Simulation summary

glassy S-Te-Ge-As (29.6 at.% Te, 14 at.% Ge and 10 at.% As, balance S)
functional: r2SCAN+D3
remark: a learned potential made the glass
formation energy: -0.080 eV/atom

glassy Te-Ge (36 at.% Ge, balance Te)
functional: r2SCAN+D3
remark: a learned potential made the glass
formation energy: 0.048 eV/atom

glassy aluminum strontium silicon oxide (Al0.42Sr0.42Si0.16O1.37)
functional: DFT (r2SCAN)
remark: a learned potential made the glass
formation energy: -3.186 eV/atom

glassy Se-Ge-Sb (38 at.% Ge and 21 at.% Sb, balance Se)
functional: r2SCAN+D3
remark: a learned potential made the glass
formation energy: -0.062 eV/atom

glassy LaSiON (25.2 at.% La, 13.6 at.% Si, 53.9 at.% O and 7.3 at.% N)
functional: DFT (r2SCAN)
remark: a learned potential made the glass
formation energy: -3.208 eV/atom

glassy silicon scandium tantalum oxide (Si0.73Sc0.2Ta0.07O1.935)
functional: DFT (r2SCAN)
remark: a learned potential made the glass
formation energy: -3.038 eV/atom

glassy Se-Ge (31 at.% Ge, balance Se)
functional: r2SCAN+D3
remark: a learned potential made the glass
formation energy: -0.169 eV/atom

glassy SiAlSrON (18.8 at.% Si, 14.9 at.% Al, 4.6 at.% Sr, 56.2 at.% O and 5.6 at.% N)
functional: DFT (r2SCAN)
remark: a learned potential made the glass
formation energy: -2.870 eV/atom

amorphous Si71La21Ti8 oxide
functional: DFT (r2SCAN)
remark: a learned potential made the glass
formation energy: -3.104 eV/atom

amorphous Si73Al17Ti10 oxynitride with 33% N
functional: DFT (r2SCAN)
remark: a learned potential made the glass
formation energy: -2.259 eV/atom

glassy SiAlTiON (31.7 at.% Si, 3 at.% Al, 2.2 at.% Ti, 44.8 at.% O and 18.3 at.% N)
functional: DFT (r2SCAN)
remark: a learned potential made the glass
formation energy: -2.316 eV/atom

glassy tantalum silicon lanthanum oxide (Ta0.45Si0.35La0.2O2.125)
functional: DFT (r2SCAN)
remark: a learned potential made the glass
formation energy: -3.102 eV/atom